- tetragonal Fe$_4$Au (space group I4/m, no. 87): r2SCAN Fe spin moment magnitude (with SOC) 2.97 μB, net spin magnetic moment including spin–orbit interaction 11.56 μB per formula unit
- orthorhombic La$_2$NpN$_4$ (space group Pbam, no. 55): r2SCAN Np spin moment magnitude (with SOC) 0.95 μB
- trigonal CsLiNpBr$_6$ (space group P-31c, no. 163): r2SCAN+rVV10 Np spin moment magnitude (with SOC) 2.82 μB
- tetragonal MnPd$_7$Sb$_2$ (space group I4/mmm, no. 139): r2SCAN Mn spin moment magnitude (with SOC) 4.26 μB, net spin magnetic moment including spin–orbit interaction 4.62 μB per formula unit
- tetragonal CaCoCmO$_4$ (space group I4mm, no. 107): r2SCAN+U Cm spin moment magnitude (with SOC) 6.13 μB
- EuIrSiN (space group P4/nmm): r2SCAN Eu spin moment magnitude (with SOC) 6.43 μB
- Cl$_2$I$_4$Rb$_2$U (space group C2/m): r2SCAN+U U spin moment magnitude (with SOC) 1.79 μB, net spin magnetic moment including spin–orbit interaction 1.91 μB per formula unit
- orthorhombic NaNpCl$_4$ (space group Imma, no. 74): r2SCAN+rVV10 Np spin moment magnitude (with SOC) 3.53 μB
- monoclinic Fr$_3$NpF$_7$ (space group Cm, no. 8): r2SCAN Np spin moment magnitude (with SOC) 2.47 μB
- CeNiSn (space group P63/mmc): r2SCAN Ce spin moment magnitude (with SOC) 0.87 μB
- Cs2Cu3SnF12 (space group R-3m): r2SCAN+U Cu spin moment magnitude (with SOC) 0.80 μB
- PuTcPH2 (space group Cmcm): r2SCAN Pu spin moment magnitude (with SOC) 3.98 μB, net spin magnetic moment including spin–orbit interaction 4.57 μB per formula unit
- monoclinic LiNpClF$_4$ (space group C2/m, no. 12): r2SCAN Np spin moment magnitude (with SOC) 2.40 μB, net spin magnetic moment including spin–orbit interaction 2.87 μB per formula unit
- monoclinic Yb(NO$_3$)$_3$ (space group P2$_1$/c, no. 14): r2SCAN+rVV10 Yb spin moment magnitude (with SOC) 0.82 μB
- Cs2UCl7 (space group C2/c): r2SCAN+U U spin moment magnitude (with SOC) 0.99 μB, net spin magnetic moment including spin–orbit interaction 0.92 μB per formula unit
- monoclinic Hg$_3$VS$_2$F$_6$ (space group C2/m, no. 12): r2SCAN+U+rVV10 V spin moment magnitude (with SOC) 0.77 μB, net spin magnetic moment including spin–orbit interaction 1.00 μB per formula unit
- triclinic MnAu$_8$Ga$_2$ (space group P-1, no. 2): r2SCAN Mn spin moment magnitude (with SOC) 4.35 μB, net spin magnetic moment including spin–orbit interaction 4.65 μB per formula unit
- GdCu2Sn2 (space group P4/nmm): r2SCAN Gd spin moment magnitude (with SOC) 7.12 μB
- orthorhombic Pa$_2$NHTe$_2$ (space group Ibam, no. 72): r2SCAN Pa spin moment magnitude (with SOC) 0.60 μB, net spin magnetic moment including spin–orbit interaction 1.82 μB per formula unit
- hexagonal TiAgSn (space group P6$_3$/mmc, no. 194): r2SCAN Ti spin moment magnitude (with SOC) 0.95 μB
- cubic CrAu$_7$ (space group Fm-3m, no. 225): r2SCAN Cr spin moment magnitude (with SOC) 3.84 μB, net spin magnetic moment including spin–orbit interaction 4.04 μB per formula unit
- orthorhombic TiCoRhIr (space group Pmmm, no. 47): r2SCAN Co spin moment magnitude (with SOC) 1.66 μB, Ir spin moment magnitude (with SOC) 0.17 μB
- cubic Ta$_2$WFe (space group Fm-3m, no. 225): r2SCAN Fe spin moment magnitude (with SOC) 1.71 μB
- CoSn2F11 (space group Ibam): r2SCAN+U Co spin moment magnitude (with SOC) 3.11 μB
- orthorhombic NiPd$_4$Au$_2$ (space group Cmmm, no. 65): r2SCAN Ni spin moment magnitude (with SOC) 1.12 μB
- tetragonal Zr$_6$MnAu (space group I4/mmm, no. 139): r2SCAN Mn spin moment magnitude (with SOC) 3.59 μB, net spin magnetic moment including spin–orbit interaction 2.48 μB per formula unit
- monoclinic CsCr$_2$SnO$_8$ (space group C2/m, no. 12): r2SCAN+U Cr spin moment magnitude (with SOC) 0.42 μB, net spin magnetic moment including spin–orbit interaction 1.00 μB per formula unit
- hexagonal Sc$_6$TcTl$_2$ (space group P-62m, no. 189): r2SCAN Tc spin moment magnitude (with SOC) 0.28 μB, net spin magnetic moment including spin–orbit interaction 1.62 μB per formula unit
- MnUSe4 (space group P2/m): r2SCAN+rVV10 Mn spin moment magnitude (with SOC) 3.85 μB, U spin moment magnitude (with SOC) 1.36 μB, Se spin moment magnitude (with SOC) 0.13 μB, net spin magnetic moment including spin–orbit interaction 4.94 μB per formula unit
- orthorhombic Mn$_3$PdPt$_4$ (space group Cmmm, no. 65): r2SCAN Mn spin moment magnitude (with SOC) 4.04 μB, net spin magnetic moment including spin–orbit interaction 4.27 μB per formula unit
- KNpI6 (space group C2/m): r2SCAN+rVV10 Np spin moment magnitude (with SOC) 2.60 μB
- monoclinic K$_2$NaNpSe$_4$ (space group P2/m, no. 10): r2SCAN+rVV10 Np spin moment magnitude (with SOC) 2.42 μB, Se spin moment magnitude (with SOC) 0.12 μB